Computed values

According to RPA+ on r2SCAN's orbitals, Bᵢ migration in 3C-SiC (3+ charge state) (remark: this method missed its lab check) has a migration energy Em for 3D transport of 3.01 eV.
At the r2SCAN on a learned potential's paths level, Se migration by the interstitial mechanism in rock-salt ScSe (Fm-3m) (path: the easiest) shows a diffusion barrier of 0.08 eV.
At the r2SCAN on a learned potential's paths level, oxygen vacancy diffusion in hexagonal La₂O₃ (ion charge: -2, path: the easiest) shows a diffusion barrier of 0.53 eV.
At the HSE06 on a learned potential's paths level, selenium vacancy diffusion in rock-salt CaSe (Fm-3m, cubic) (ion charge: -2, path: the easiest) shows a diffusion barrier of 1.96 eV.
At the r2SCAN on a learned potential's paths level, Cuᵢ migration in famatinite-type Cu₃AsSe₄ (path: the easiest) shows a diffusion barrier of 0.15 eV.
According to HSE06 on a learned potential's paths, Cu migration by the vacancy mechanism in chalcopyrite CuAlS2 (I-42d) (charge: 1, path: the easiest) has a diffusion barrier of 0.86 eV.
At the DFT (r2SCAN) level, F migration by the vacancy mechanism in ZrN (Fm-3m) (rock-salt, on N's site, paired with a vacancy of N) shows a migration barrier for 3D percolation of 2.50 eV and an energy of the highest saddle point for an impurity jump of 1.01 eV.
At the DFT (r2SCAN) level, Cu migration by the interstitial mechanism in Si (diamond-cubic, charge 0, unpaired electrons: 1) (remark: At the lowest form or the saddle a carrier is only weakly bound, and spreads over much of the supercell) shows a migration energy Em for 3D transport of 0.18 eV.
At the r2SCAN+rVV10 on a learned potential's paths level, oxygen vacancy diffusion in litharge (PbO) (ion charge: -2, path: the easiest) shows a diffusion barrier of 0.44 eV.
According to DFT (r2SCAN), Auᵢ migration in bixbyite Y₂O₃ (1- charge state) has a migration barrier for 3D percolation of 1.57 eV.
At the DFT (r2SCAN) level, Pᵢ migration in zinc-blende AlAs (1+ charge state) shows a migration barrier for 3D percolation of 0.68 eV.
According to hybrid DFT (HSE06), Snᵢ migration in orthorhombic YF₃ (4+ charge state) has a ΔEm ([0 1 0] direction) of 1.34 eV.
At the r2SCAN on a learned potential's paths level, Ba migration by the vacancy mechanism in BaSr3Ti4O12 (P4/mmm) (charge: 2, path: the easiest) shows a diffusion barrier of 4.75 eV.
At the RPA+ on HSE06's orbitals level, sulfur vacancy diffusion in rock-salt BaS (2+ charge state) (remark: not checked against measurements) shows a migration barrier for a nearest-neighbor hop of 4.54 Å of 1.64 eV.
At the DFT (r2SCAN) level, Ruᵢ migration in zinc-blende BAs (neutral charge state, unpaired electrons: 2) (remark: this method missed its lab check) shows a migration energy Em for 3D transport of 2.10 eV.
According to DFT (r2SCAN), Pᵢ migration in wurtzite AlN (1- charge state) (remark: this method missed its lab check) has a migration energy Em for 3D transport of 1.42 eV.